crystal	symmetry	case	functional	heat-carrier mean free path (median) [nm]	median vg of heat-carrying phonons [km s⁻¹]	τ_median of heat-conducting phonons [ps]
monoclinic K3Tb(PO4)2	#11	at T = 300 K	r2SCAN	9.7	2.6	3.5
tetragonal CuMnTeO6	#102	at T = 300 K	r2SCAN+U	26	3.2	7.3
Mg2CdZnSe4	I-42m	at 300 K	r2SCAN+rVV10	110	2.1	52
tetragonal SmBi2O4Cl	#123	at T = 300 K	r2SCAN	28	2.2	14
hexagonal zirconium monoxide	-	at T = 600 K	r2SCAN	33	3.7	8.7
CaIn2TiO6	R3	at 600 K	r2SCAN	32	3.3	8.1
monoclinic CuScSeS	#12	at T = 300 K	r2SCAN	55	2.5	19
NaSr3RuO6	R-3c	at 600 K	r2SCAN	15	3.1	3.9
rhombohedral AlCr2VO6	#146	at T = 300 K	r2SCAN+U	69	4.8	13
tetragonal CaHfV2O8	#119	at T = 600 K	r2SCAN	6.8	3.0	2.1
monoclinic Ge3AsP2	#12	at T = 600 K	r2SCAN+rVV10	50	2.3	19
orthorhombic Ag2BiInS4	#31	at T = 300 K	r2SCAN+rVV10	3.4	1.2	4.1
trigonal CaMnSbO6	#163	at T = 300 K	r2SCAN+U	26	2.9	7.8
tetragonal thulium vanadate (TmVO4)	#141	at T = 300 K	r2SCAN	30	2.9	9.4
monoclinic BaGe(AsO4)2	#12	at T = 600 K	r2SCAN	1.6	2.5	0.73
orthorhombic SrYAgTe3	#62	at T = 300 K	r2SCAN+rVV10	25	1.6	14
rhombohedral magnesium indium telluride (MgIn2Te4)	#166	at T = 300 K	r2SCAN+rVV10	40	1.5	23
orthorhombic Ba2LaF6	#71	at T = 300 K	r2SCAN	32	2.2	11
orthorhombic Ca2MoO4	#61	at T = 600 K	r2SCAN+U	13	3.3	3.4
kyawthuite (BiSbO4)	C2/c	at 600 K	r2SCAN	11	2.3	5.6
tetragonal AgIn4AlTe8	#111	at T = 300 K	r2SCAN+rVV10	34	1.2	26
Rb2Pd3S4	Fddd	at 300 K	r2SCAN	7.7	1.7	5.0
Na2MoO4	Fd-3m	at 300 K	r2SCAN	10	2.6	4.0
tetragonal ZnGa2SiAs4	#121	at T = 300 K	r2SCAN	260	2.7	85
In7GaP8	F-43m	at 600 K	r2SCAN+rVV10	180	2.3	70
orthorhombic SmCrS3	#62	at T = 600 K	r2SCAN	14	2.7	4.6
D022 NbPd3	I4/mmm	at 600 K	r2SCAN	6.5	2.1	3.6
monoclinic FeAs2O6	#12	at T = 300 K	r2SCAN+U	41	3.8	11
cubic ordered Zr0.125Ti0.875N	#225	at T = 600 K	r2SCAN	63	5.1	11
half-Heusler FeZrTe	-	at T = 600 K	r2SCAN	19	3.1	5.5
Ba4Ga4SnSe12	P-421c	at 300 K	r2SCAN+rVV10	19	1.5	12
rhombohedral CrSiSe3	#148	at T = 300 K	r2SCAN+rVV10	120	2.8	39